Simulation summary

With GGA-PBE, we obtain for Ta3W4Al (space group I4/mmm) a total magnetic moment of 0.00 μB per formula unit. With HSE06, we obtain for CeAs5 (space group P2_1/m, No. 11) (remark: other calculations of this phase find no net moment) a total magnetic moment of 1.00 μB per formula unit. Calculations on Mg2HgCdSe4 (space group I-42m, No. 121) with HSE06 yield a total magnetic moment of 0.00 μB per formula unit. Calculations on MnRh3GaSi (space group P3m1, No. 156) with r²SCAN yield a total magnetic moment of 4.91 μB per formula unit. Calculations on Zn2SiS4 (space group I-42m, No. 121) with HSE06 yield a total magnetic moment of 0.00 μB per formula unit. With r²SCAN, we obtain for LiTlCuFeSe3 (space group Pma2, No. 28) a total magnetic moment of 0.00 μB per formula unit. Calculations on GdMnP (space group P-62m, No. 189) with PBE+U (remark: another spin order may be lower) yield a total magnetic moment of 4.15 μB per formula unit. With r²SCAN, we obtain for NiCu3O6 (space group Cmmm) a total magnetic moment of 4.12 μB per formula unit. Calculations on Rh5Pt3 (space group P4/mmm) with r²SCAN yield a total magnetic moment of 0.22 μB per formula unit. With r²SCAN, we obtain for CsTl2CuF5 (space group P4/mbm, No. 127) (remark: the magnetic order is undecided) a total magnetic moment of 1.00 μB per formula unit. With r²SCAN, we obtain for Hf11Au6N6 (space group Pmmn) a total magnetic moment of 0.00 μB per formula unit. With r²SCAN+SOC, we obtain for NiPt2Pd (space group P4/mmm, No. 123) a total magnetic moment of 1.89 μB per formula unit. Calculations on WVS3Se (space group P3m1, No. 156) with rVV10 (remark: another spin order may be lower) yield a total magnetic moment of 0.83 μB per formula unit. Calculations on K2CuCd2O2(CO3)2 (space group Cmce, No. 64) with r²SCAN yield a total magnetic moment of 0.00 μB per formula unit. With r²SCAN, we obtain for Ca5Pa3N8 (space group R-3m, No. 166) a total magnetic moment of 0.56 μB per formula unit. With r²SCAN, we obtain for VZn2Ge (space group P4/mmm) (remark: another spin order may be lower) a total magnetic moment of 1.65 μB per formula unit. Calculations on YbSc2Bi (space group Cmcm) with r²SCAN+rVV10 yield a total magnetic moment of 0.00 μB per formula unit. Calculations on La5Ga2Ge (space group I4/mcm, No. 140) with r²SCAN yield a total magnetic moment of 0.38 μB per formula unit. Calculations on Mn2Ir3Au3 (space group P-4m2) with GGA-PBEsol (remark: another spin order may be lower) yield a total magnetic moment of 7.42 μB per formula unit. Calculations on K2ZnHfSeS3 (space group Cm, No. 8) with r²SCAN yield a total magnetic moment of 0.00 μB per formula unit. With GGA-PBE, we obtain for Fe2CoNi (space group P4/mmm, No. 123) a total magnetic moment of 7.98 μB per formula unit. Calculations on Li6MgPb2 (space group P-3m1, No. 164) with r²SCAN yield a total magnetic moment of 0.00 μB per formula unit. With PBE0, we obtain for L12 Ni3Si a total magnetic moment of 0.00 μB per formula unit. Calculations on K3Nb3O6(BO3)2 (space group Pmc2_1, No. 26) with r²SCAN yield a total magnetic moment of 0.00 μB per formula unit.